{"compound": "Ta3B4", "space_group": "Immm, no. 71", "method": "SevenNet-0 (machine-learned potential)", "formation energy [eV/atom]": -0.80}